Calculated properties

When Si2 V1 W1 [P4mm] is calculated with DFT (PBEsol), the cell volume (Z = 1) is 52.98 Å³.